{"formula": "SnGeSe2", "sg": "No. 74", "xc": "PBEsol", "unit cell volume [Å³]": 762.6, "number of formula units Z": 8}
{"formula": "InTlRb2Br4", "sg": "No. 10", "xc": "optB88-vdW", "cell volume (Z = 1) [Å³]": 312.4}